Calculated properties

Ba3MgTl in Cmcm / r²SCAN+rVV10 / ΔE_f -0.26 eV/atom
VP2O4Cl7 in #2 / r²SCAN+rVV10 / E_above_hull 0.0 meV per atom / cohesion energy 3.92 eV/atom / mass density 2.33 g/cm³
Cd2SrWO6 in #12 / PBEsol (remark: doubtful: two programs disagree under PBEsol) / wavenumber of the lowest-lying optical phonon at the Brillouin zone centre (negative if imaginary) 23.54 cm-1
germanium disulphide in #137, S_{Ge} defect / HSE06 / E(-2/-1) - E_VBM 1.64 eV / E_CBM - E(-2/-1) 0.63 eV
Ni2P2Se3S3 in #1 / r²SCAN+rVV10 / C45 -0.9 GPa / C46 1.9 GPa / C56 0.2 GPa
Ti2IrRhCo2Al2 in P-4m2, neutral Al-on-Co antisite (site 1 of 2), 32-atom cell / HSE03 / density of states within about 0.4 eV of the Fermi energy 0.261 states/eV per atom / spin polarization near the Fermi level 92.32 % / net spin magnetic moment per cell 8 Bohr magnetons / largest atomic spin magnetic moment 1.641 Bohr magnetons
amorphous Fe60B20P12Co8 alloy / r2SCAN (remark: a learned potential made the glass) / ρ 7.052 g/cm³ / average CN 11.69 / bond length (mean) 2.441 Å / formation energy per atom (E_form) -0.077 eV/atom
YMgCo2Ge2 in #164 / r2SCAN / free-carrier plasma energy without interband screening 4.32 eV / lowest principal unscreened plasma frequency 3.14 eV / energy of the lowest-lying plasmon 16.48 eV / −ε_1/ε_2 at 633 nm 0.10 / fraction of incident sunlight absorbed by an opaque specimen 48 % / luminous transmittance T_lum for a 10 nm thin film 38 %
scandium(III) iodide in #148, 2D sheet, layer count 4 / HSE06+D3 / conduction band minimum below the vacuum level 3.66 eV
P6/mmm LaGa2(10-12) on Cmcm InPO4(112) / r²SCAN+rVV10 with HSE06 band edges (remark: this method failed a lab check: a barrier's change between two metals on one substrate) / barrier height Φ_Bn 0.885 eV / barrier height Φ_Bp 3.64 eV
CaIn2Ga4 in #63 / r2SCAN / N_3d(E_F) of Ca in states/(eV·Ca atom) 0.41 / N_5s(E_F) of In in states/(eV·In atom) 0.055 / N_5p(E_F) of In in states/(eV·In atom) 0.20 / N_4s(E_F) of Ga in states/(eV·Ga atom) 0.043 / N_4p(E_F) of Ga in states/(eV·Ga atom) 0.19
(130)-oriented Pr3Lu3CrSbTe surface in #58 / r2SCAN / surface formation energy 0.86 J/m2
PdSn/β-Ga2O3(001) Schottky junction / r2SCAN / interfacial energy per unit area (γ_int) 1.49 J/m2
Cs2KMn(CN)6 in #14 / r2SCAN / asymptotic Curie temperature 0.49 K
Sn11WS24 in #148 / HSE06+D3 / cell volume per atom 21.6 Å^3/atom
c-diindium trioxide, (Ti_{In}–Zn_{In}) defect complex / HSE06 / complex binding energy for E_F at midgap (energy cost of separating the pair) 0.50 eV / complex binding energy for E_F at the CBM (energy cost of separating the pair) 0.50 eV / complex binding energy for neutral defects (energy cost of separating the pair) 2.29 eV